DFT-r2SCAN run on Li2PbO3 in C2/c finished: S_vib at 50 K = 10.2 J/(mol K), S_vib at 100 K = 35.4 J/(mol K), S_vib at 200 K = 90.6 J/(mol K), S_vib at 298 K = 135.6 J/(mol K), S_vib at 600 K = 229.8 J/(mol K), S_vib at 1000 K = 303.6 J/(mol K)